Calculated properties

Compound & Symmetry & Method & Result \\
\hline
Pt$_2$S$_2$SeTe & P2$_1$/m, No. 11 & rev-vdW-DF2 & unit cell volume 249.4 Å³; number of formula units Z 2 \\
BaSn$_6$ & Cmcm, No. 63 & hybrid DFT (HSE06) & volume of the conventional unit cell 954.3 Å³; number of formula units Z 4; volume per atom 34.08 Å³ \\
Al$_5$SeP$_4$ & R-3m, No. 166 & hybrid DFT (HSE06) & volume of the conventional unit cell (hexagonal axes) 499.6 Å³; number of formula units Z 3; volume per atom 16.65 Å³ \\
Fr$_2$SrV$_4$O$_{12}$ & P4/mmm, No. 123 & r²SCAN+U & volume of the conventional unit cell 357.8 Å³; number of atoms in the cell 19 \\
10H-silicon carbide & P3m1, No. 156 & DFT-PBEsol & unit-cell volume 207.0 Å³; number of formula units Z 10; volume per atom 10.35 Å³ \\
Co3PtN & Pm-3m & DFT-PBEsol & volume of the conventional unit cell 52.71 Å³; number of formula units Z 1 \\
Ta$_2$O$_5$ (tantalum pentoxide) & Pbam, No. 55 & DFT-PBE & volume of the unit cell (14 atoms) 251.1 Å³; volume per atom 17.94 Å³ \\
YMoC$_2$ & Pnma, No. 62 & DFT-PBEsol & cell volume 202.7 Å³; number of formula units Z 4; volume per atom 12.67 Å³ \\
rutile tin dioxide & - & PET-OMat-S (machine-learned potential) & unit cell volume (6 atoms) 75.77 Å³; volume per atom 12.63 Å³ \\
Li2PbGeS4 & I-42m & DFT (r2SCAN) & conventional cell volume (16 atoms) 335.4 Å³ \\
simple cubic germanium & - & PET-OMat-S (machine-learned potential) & unit cell volume 19.74 Å³; number of atoms in the cell 1 \\
GeZrN2 & P4/mmm & PET-OMat-S (machine-learned potential) & conventional cell volume (4 atoms) 48.99 Å³; volume per atom 12.25 Å³ \\
PbHg2Zn2S5 & Imm2 & DFT-PBE & unit cell volume (Z = 2) 506.3 Å³; volume per atom 25.32 Å³ \\
Zr$_3$Ge$_2$N$_2$ & R-3m, No. 166 & DFT (r2SCAN) & volume of the conventional unit cell (hexagonal axes, 21 atoms) 317.9 Å³ \\
GeSc2Se2Te2 & I-4m2 & DFT (LDA) & cell volume 343.4 Å³; number of atoms in the cell 14 \\
Zr$_6$InBi & Pm-3, No. 200 & DFT-PBEsol & unit-cell volume (8 atoms) 176.1 Å³ \\
Ni$_5$Cu$_3$In$_4$ & P3m1, No. 156 & DFT (r2SCAN) & cell volume (Z = 1) 166.9 Å³; volume per atom 13.91 Å³ \\
NaN$_5$ (sodium pentazolate) & Cm, No. 8 & hybrid DFT (HSE06) & volume of the conventional unit cell (Z = 2) 159.1 Å³ \\
HfAuIn & F-43m, No. 216 & DFT (r2SCAN) & unit-cell volume (Z = 4) 264.9 Å³ \\
Fr$_2$TlBr$_3$ & C2/m, No. 12 & r²SCAN+rVV10 & unit-cell volume (Z = 4) 1072 Å³ \\
Hf$_2$Zr$_5$N$_7$ & C2/m, No. 12 & PET-OMat-S (machine-learned potential) & conventional cell volume (Z = 2) 336.0 Å³; volume per atom 12.00 Å³ \\
bcc iron & Im-3m, No. 229 & DFT-PBE & cell volume V (2 atoms) 22.70 Å³ \\
wurtzite Si$_{0.5}$Ge$_{0.5}$ & P6$_3$mc, No. 186 & GFN1-xTB (tight binding) & unit cell volume 92.63 Å³; number of atoms in the cell 4 \\
ordered Hg$_{0.75}$Cd$_{0.25}$Se$_{0.25}$S$_{0.25}$Te$_{0.5}$ & Pm, No. 6 & Stillinger-Weber (force field) & conventional cell volume (16 atoms) 478.1 Å³; volume per atom 29.88 Å³ \\
Zr$_4$BTe$_4$ & C2/m, No. 12 & DFT-PBEsol & volume of the unit cell (18 atoms) 420.3 Å³ \\
MgIn & R-3m, No. 166 & DFT-PBEsol & unit cell volume (hexagonal axes, 6 atoms) 136.8 Å³; volume per atom 22.79 Å³ \\
ZrSiC$_2$ & P6$_3$mc, No. 186 & DFT-PBE & conventional cell volume (8 atoms) 107.5 Å³ \\
CsY$_2$TlS$_4$ & P-6m2, No. 187 & PET-MAD-S 1.6 (machine-learned potential) & cell volume V (8 atoms) 221.4 Å³ \\
VCr$_7$ & I4/mmm, No. 139 & hybrid DFT (HSE06) & conventional cell volume (Z = 2) 180.7 Å³ \\
Ir$_5$Ga$_4$Sn$_2$ & P4/mmm, No. 123 & DFT (r2SCAN) & cell volume V (Z = 1) 185.4 Å³ \\
Cs3Au3Bi2 & R-3m & r²SCAN+rVV10 & conventional cell volume (hexagonal axes) 882.2 Å³; number of atoms in the cell 24 \\
RbCsHg2As2 & P-3m1 & SevenNet-l3i5 (machine-learned potential) & conventional cell volume (6 atoms) 211.5 Å³ \\